First-principles data

Calculations on indium at a substitutional site next to the hydrogen interstitial in Ge with r2SCAN meta-GGA yield a binding energy for In_Ge^{1-} + H_i^{1+} → (In_Ge-H_i)^{0} (> 0 is attractive) of 0.64 eV.

Calculations on HfTi3Ni2 (Cmcm, no. 63) with r2SCAN meta-GGA yield a ΔEf of -0.27 eV atom⁻¹.

As measured, PbBAsO5 (phase not stated) has a density of 6.098 g/cm³ (single crystal, X-ray density). Calculations on PbBAsO5 (P31) with r2SCAN meta-GGA yield a rigidity modulus of 42.8 GPa, a modulus of elasticity in tension of 111 GPa, a Poisson ratio of 0.30, a D_calc of 6.04 g/cm^3, an incompressibility K of 89.6 GPa and a universal anisotropy index A^U of 0.19.

With r2SCAN+rVV10, we obtain for Tl2Po5 (C2/m) a L* value of 79, a color coordinate a* of 3, a b* of 0.00 and a C* of 3.

With r2SCAN meta-GGA, we obtain for Ca2RhIrSi2 (Ibam, no. 72) a reflectance at a wavelength of 450 nm of 37 %, a reflectance at a wavelength of 550 nm of 50 %, a reflectance at a wavelength of 633 nm of 50 % and a reflectance at a wavelength of 650 nm of 50 %.

With r2SCAN meta-GGA, we obtain for Ba2Mg9Al3 (C2/c, no. 15) a density of states at the Fermi energy of 0.33 per eV per atom.

With r2SCAN with HSE06 band edges, we obtain for Sn on As's site in RhAs2 (P21/c) (site 4e at 0.34 0.63 0.13) a (0/1-) defect level above the top of the valence band of 0.01 eV and a (0/1-) defect level below the bottom of the conduction band of 0.72 eV.

With PBEsol+DMFT, we obtain for Pd9NiSn2 (P4/mmm, no. 123) a highest long-lived on-site d-electron moment in the paramagnetic (PM) phase of 0.629 Bohr magnetons and a largest instantaneous d-shell magnetic moment of 1.049 Bohr magnetons.

Calculations on Na3PSe4 (Pmn21, no. 31) (same cell size and shape as Ag3PSe4) with evGW0@r2SCAN yield a calculated smallest direct gap of 3.178 eV.

Calculations on KV10S16 (P2/c, no. 13) with r2SCAN meta-GGA yield a plasma frequency ωp of 0.50 eV, a Fermi velocity vF (rms) of 1.37 ×10⁵ m/s, a ρλ of 286 ×10⁻¹⁶ Ω m², a min. plasma freq. of 0.09 eV, a largest principal plasma frequency of 0.72 eV and a ρλ product along the best axis of 142 ×10⁻¹⁶ Ω m².

Calculations on conduction-band electrons in Ga3AsTe2Se (Cm, no. 8) with HSE06+SOC yield a maximum PF/τ at 300 K with a Seebeck coefficient of at least 100 μV/K in magnitude of 7.7 ×10¹⁰ W/(m K² s).

Calculations on substitutional bismuth on the copper site in Sr2CuO3 (Immm, no. 71) (on 1 of 5 sublattice sites) with DFT (PBEsol) yield an energy of substitution of 1.09 eV.

Calculations on Ca3PdAl3Ge2 (P-62m, no. 189) with r2SCAN meta-GGA yield a reflectance dip wavelength of 670 nm and a reflectance at the local minimum of the reflection spectrum of 43 %.

Calculations on BaFe4InO7 (P21) with r2SCAN+U yield a compression modulus of 122 GPa.

Calculations on I4/mmm TiAl3(112) on F-43m AlP(110) with r2SCAN+rVV10 with HSE06 band edges (remark: this method failed a lab check: a barrier's change between two metals on one substrate) yield a φBn of 0.60 eV and a φBp of 1.67 eV.

With DFT (PBEsol), we obtain for SrCu2Si2 (Fmmm, no. 69) a compression modulus of 94 GPa.

With r2SCAN+rVV10, we obtain for La4GeTe3 (Pm-3m) a calculated band gap Eg of 0.00 eV.

Calculations on N on O's site in BaAlNbO5 (C2/c) (site 4e at 0 0.06 0.25) with HSE06 hybrid DFT yield a (3+/2+) defect level above the top of the valence band of 1.57 eV and a (3+/2+) defect level below the bottom of the conduction band of 2.91 eV.

With r2SCAN meta-GGA, we obtain for HfAl2 (I41/amd, no. 141) a maximum ρλ over the transport axes of 37.7 ×10⁻¹⁶ Ω m².

With r2SCAN with HSE06 band edges, we obtain for Mg on Sc's site in ScTiSbO6 (P-31c) a number of unpaired electrons per defect of charge +1 of 0.00, a number of unpaired electrons per defect of charge 0 of 1 and a number of unpaired electrons per defect of charge -1 of 0.00.

With r2SCAN meta-GGA, we obtain for ScCu2AgGa2 (P-3m1) a Vzz at the Sc nucleus of -1.83 ×10²¹ V/m², an EFG asymmetry parameter η at the Sc site of 0.00, an abs(CQ) for Sc of 9.75 MHz, a highest zero-field quadrupole resonance frequency of the Sc nuclei of 2.09 MHz, a Vzz at the Cu nucleus of 2.67 ×10²¹ V/m² and an EFG asymmetry parameter η at the Cu site of 0.00.

Calculations on Pd2ScO4 (I41/a, no. 88) with r2SCAN meta-GGA yield an average net Bader charge per Pd atom of 1.02 e, an average net Bader charge per Sc atom of 2.15 e and an average net Bader charge per O atom of -1.05 e.

With r2SCAN+U+rVV10, we obtain for K2Mn3Cl8 (R-3m) an E_above_hull of 29 meV per atom and a D_calc of 2.52 g/cm^3.

With r2SCAN+SOC, we obtain for electrons in TaSbF10 (P-1) a Seebeck coefficient S at T = 300 K and doping concentration 1e+18 cm⁻³ of -535 μV/K, a Seebeck coefficient S at T = 300 K and doping concentration 1e+19 cm⁻³ of -338 μV/K, a Seebeck coefficient S at T = 300 K and doping concentration 1e+20 cm⁻³ of -156 μV/K and a Seebeck coefficient S at T = 300 K and doping concentration 1e+21 cm⁻³ of -31 μV/K.